Computed values

According to r2SCAN, Sc3Hf4 (P63/m) has a number of interstitial electrons per formula unit of 0.03.

At the r2SCAN level, LaY3Ru (P-1) shows a number of interstitial electrons per formula unit of 0.07.